DFT results

We ran a photovoltaic cell's simulation (drift-diffusion, with HSE06's gap and AMSET on r²SCAN's bands) on Cd2BeTe3 (space group Cmc21) (light: lamp, lifetime: 1, gap: HSE06, bands: semilocal) and found that its cell efficiency under the lamp is 18.7 %, its open-circuit voltage under the lamp is 1.05 V, its short-circuit current per watt under the lamp is 224 mA/W and its fill factor under the lamp is 79 %.